{"formula": "Sr2OF2", "sg": "Cmmm", "xc": "PBEsol", "unit-cell volume [Å³]": 166.7, "number of formula units Z": 2}
{"formula": "Al4 Ni1 Sc1", "sg": "No. 51", "xc": "r²SCAN", "unit-cell volume [Å³]": 192.4, "number of atoms in the cell": 12}
{"formula": "tin(IV) chloride", "sg": "No. 13", "xc": "PET-OMAD-S+D3(BJ) (machine-learned potential)", "unit-cell volume (Z = 2) [Å³]": 251.2, "volume per atom [Å³]": 25.12}
{"formula": "sodium hexafluorobismuthate", "sg": "No. 149", "xc": "HSE06", "unit-cell volume (8 atoms) [Å³]": 131.6, "volume per atom [Å³]": 16.45}
{"formula": "Al1 Cu2 In1 S4", "sg": "No. 82", "xc": "SevenNet-l3i5+D3(BJ) (machine-learned potential)", "unit-cell volume [Å³]": 309.9, "number of formula units Z": 2}
{"formula": "Y4TiO4Se4", "sg": "C2/m", "xc": "r²SCAN", "unit-cell volume (Z = 2) [Å³]": 496.9}
{"formula": "Hf2 Nb1 S8 Zr1", "sg": "No. 156", "xc": "rev-vdW-DF2", "unit-cell volume (Z = 1) [Å³]": 256.5}
{"formula": "GeSi3C3Sn", "sg": "Pm", "xc": "PBEsol", "unit-cell volume (8 atoms) [Å³]": 110.8, "volume per atom [Å³]": 13.85}
{"formula": "Ba3 Mg2 Sb2 Te2", "sg": "No. 166", "xc": "r2SCAN+rVV10", "unit-cell volume (hexagonal axes) [Å³]": 997.7, "number of formula units Z": 3}
{"formula": "Cr1 Cu1 Nb2", "sg": "No. 225", "xc": "LDA", "unit-cell volume (Z = 4) [Å³]": 228.1}
{"formula": "Fe5 Rh3", "sg": "No. 229", "xc": "PET-OMat-S (machine-learned potential)", "unit-cell volume [Å³]": 210.7, "number of formula units Z": 2}
{"formula": "O6 Pb1 Zr2", "sg": "No. 14", "xc": "r²SCAN", "unit-cell volume [Å³]": 443.5, "number of formula units Z": 4, "volume per atom [Å³]": 12.32}
{"formula": "CdCuSi", "sg": "F-43m", "xc": "PBEsol", "unit-cell volume (12 atoms) [Å³]": 206.5, "volume per atom [Å³]": 17.21}
{"formula": "C1 O4 Tl4", "sg": "No. 4", "xc": "r²SCAN", "unit-cell volume (Z = 2) [Å³]": 380.9}
{"formula": "B1 In1 O5 Sn1", "sg": "No. 36", "xc": "r²SCAN", "unit-cell volume [Å³]": 371.5, "number of atoms in the cell": 32, "volume per atom [Å³]": 11.61}
{"formula": "S3 Sb4 Se1 Te4", "sg": "No. 1", "xc": "PBEsol", "unit-cell volume (12 atoms) [Å³]": 339.7}
{"formula": "Cu1 Rh1 S4 Sn1", "sg": "No. 74", "xc": "r²SCAN", "unit-cell volume [Å³]": 522.8, "number of formula units Z": 4, "volume per atom [Å³]": 18.67}
{"formula": "Mg3 O12 Te1 W2", "sg": "No. 13", "xc": "HSE06", "unit-cell volume (36 atoms) [Å³]": 394.6}
{"formula": "As1 Hg2 I2", "sg": "No. 2", "xc": "HSE06+D3(BJ)", "unit-cell volume [Å³]": 319.5, "number of atoms in the cell": 10}
{"formula": "Ga1 Hf2 Pd9", "sg": "No. 123", "xc": "r²SCAN", "unit-cell volume [Å³]": 185.2, "number of atoms in the cell": 12}
{"formula": "WSiO5", "sg": "P4/n", "xc": "r²SCAN", "unit-cell volume (14 atoms) [Å³]": 167.9}
{"formula": "Cu1 Ga2 Ti1", "sg": "No. 123", "xc": "r²SCAN", "unit-cell volume (Z = 1) [Å³]": 57.00}
{"formula": "Hf1 N2 O1 Si1", "sg": "No. 9", "xc": "LDA", "unit-cell volume [Å³]": 295.9, "number of atoms in the cell": 20, "volume per atom [Å³]": 14.79}
{"formula": "ordered Sc₀.₇₅In₀.₂₅N", "sg": "No. 65", "xc": "PBEsol", "unit-cell volume [Å³]": 184.8, "number of atoms in the cell": 16}